Computed values

Task: estimate the r2SCAN+D3(BJ) result for tetragonal niobium vanadium selenide (Nb3VSe2) (space group P4mm).
Answer: conventional cell volume (Z = 1) 108.4 Å³ and volume per atom 18.07 Å³

Q: What does WC give for cubic intermetallic Ti2FeRh (space group Fm-3m)?
A: The unit cell volume is 218.4 Å³ and the number of atoms in the cell is 16.

Task: estimate the vdW-DF2 result for monoclinic vanadium tantalum carbide (VTaC) (space group P21/m).
Answer: conventional cell volume 79.31 Å³, number of formula units Z 2 and volume per atom 13.22 Å³

Q: What does r2SCAN give for Co7Zn (space group Im-3m)?
A: The cell volume V (Z = 2) is 178.9 Å³ and the volume per atom is 11.18 Å³.

Q: What does r2SCAN give for K2Cd2STeSe (space group Cm)?
A: The cell volume is 444.2 Å³ and the number of formula units Z is 2.

Task: estimate the r2SCAN result for Ti3SnC2 MAX phase.
Answer: cell volume V (Z = 2) 159.2 Å³ and volume per atom 13.27 Å³

Task: estimate the r2SCAN result for rhombohedral strontium titanium oxide (SrTiO3) (space group R-3).
Answer: unit-cell volume (hexagonal axes, 30 atoms) 398.9 Å³

Task: estimate the PW91 result for hexagonal tungsten phosphide (WP) (space group P63mc).
Answer: cell volume V 65.92 Å³ and number of atoms in the cell 4

Q: What does LDA give for hexagonal intermetallic SrMg4Ti (space group P-6m2)?
A: The cell volume (12 atoms) is 303.7 Å³.

Task: estimate the PBE result for tetragonal GaPO4 (space group I41/amd).
Answer: volume of the conventional unit cell (24 atoms) 234.7 Å³

Task: estimate the PW91 result for monoclinic Li4SiGeO6 (space group Cm).
Answer: cell volume V 255.7 Å³ and number of formula units Z 2

Q: What does LDA give for rhombohedral cesium rubidium tin oxide (CsRbSn2O3) (space group R-3m)?
A: The unit cell volume (hexagonal axes) is 479.2 Å³, the number of formula units Z is 3 and the volume per atom is 22.82 Å³.

Q: What does r2SCAN give for orthorhombic Co4SiP (space group Pmn21)?
A: The unit-cell volume is 129.4 Å³, the number of formula units Z is 2 and the volume per atom is 10.78 Å³.

Task: estimate the r2SCAN result for tetragonal In2GeTe (space group I-42d).
Answer: unit cell volume 523.7 Å³ and number of atoms in the cell 16

Task: estimate the PBEsol result for trigonal In3AsSb2 (space group P3m1).
Answer: unit cell volume 194.9 Å³ and number of formula units Z 1

Q: What does r2SCAN give for orthorhombic intermetallic Ta9Cu (space group Cmmm)?
A: The unit-cell volume (20 atoms) is 350.5 Å³ and the volume per atom is 17.52 Å³.

Q: What does PBEsol give for Sr2FeAuO6 (space group R-3) (remark: not the ground state)?
A: The volume of the unit cell (hexagonal axes) is 360.4 Å³ and the number of formula units Z is 3.

Task: estimate the r2SCAN result for ZrTaRh2 (space group Amm2).
Answer: unit cell volume 136.2 Å³, number of formula units Z 2 and volume per atom 17.02 Å³

Task: estimate the r2SCAN result for orthorhombic intermetallic PtIrCu2Al2 (space group Fmm2).
Answer: unit cell volume 346.5 Å³ and number of formula units Z 4

Q: What does revPBE0 give for tetragonal lanthanum vanadium sulfide (LaVS4) (space group I41/a)?
A: The cell volume (Z = 4) is 574.9 Å³ and the volume per atom is 23.95 Å³.

Q: What does r2SCAN give for trigonal calcium bismuth osmium oxide (CaBiOsO6) (space group P-31c)?
A: The conventional cell volume (18 atoms) is 250.2 Å³.

Task: estimate the PBE result for tetragonal zirconium titanium oxide (ZrTi3O8) (space group P-4m2).
Answer: unit cell volume 148.2 Å³ and number of formula units Z 1

Task: estimate the PBE result for trigonal ordered In0.5Al0.5N (space group P3m1).
Answer: unit-cell volume (12 atoms) 159.2 Å³

Q: What does r2SCAN give for Ca2Sn3GeP4 (space group C2/m)?
A: The unit cell volume is 952.0 Å³ and the number of formula units Z is 4.

Task: estimate the r2SCAN result for SmRu2Si2 (space group Pnma).
Answer: unit-cell volume 333.8 Å³ and number of atoms in the cell 20

Task: estimate the HSE06 result for tetragonal ordered TaNbGe0.5Si0.5 (space group P4mm).
Answer: volume of the unit cell 99.54 Å³, number of atoms in the cell 6 and volume per atom 16.59 Å³

Task: estimate the r2SCAN+rVV10 result for trigonal palladium telluride (Pd2Te3) (space group P-3m1).
Answer: cell volume V 232.2 Å³ and number of atoms in the cell 10

Q: What does r2SCAN give for tetragonal Ca2La4Sn2CN (space group I4/mmm)?
A: The unit-cell volume (Z = 2) is 531.7 Å³ and the volume per atom is 26.59 Å³.

Q: What does r2SCAN give for rhombohedral HgIn4As4Se (space group R3m)?
A: The unit cell volume (hexagonal axes) is 861.4 Å³ and the number of atoms in the cell is 30.

Task: estimate the HSE06 result for rhombohedral Y2GeS (space group R-3m).
Answer: unit-cell volume (hexagonal axes, 12 atoms) 282.2 Å³

Task: estimate the MACE-MPA-0 (machine-learned potential) result for orthorhombic intermetallic Au3Cu (space group Cmmm).
Answer: volume of the conventional unit cell 134.5 Å³, number of atoms in the cell 8 and volume per atom 16.81 Å³

Task: estimate the r2SCAN result for tetragonal Au(BF4)F (space group P4/n).
Answer: cell volume 183.0 Å³ and number of atoms in the cell 14